Computed values

Formula  Symmetry  Method  V/N [Å³ per atom]
TaVGaC  No. 187  r2SCAN  13.1
Ir3In  No. 139  vdW-DF-cx  15.3
Ba5Ag  No. 123  r2SCAN  54.9
Cs2RbCoF6  No. 71  r2SCAN+U  19.4